Simulation summary

compound & functional & unit-cell parameter a [Å] & lattice parameter b [Å] & c-axis lattice parameter [Å] & density [g/cm³] & average nearest-neighbor distance ⟨d_NN⟩ [Å] & d_min(K–first shell) [Å] & experiment \\
\hline
orthorhombic potassium metaniobate & DFT (r2SCAN) & 3.966 & 5.715 & 5.741 & 4.594 & 2.071 & 2.742 & a = 4.007 Å (perovskite, on the paper's own axes), density = 4.59 g/cm³ (298 K) \\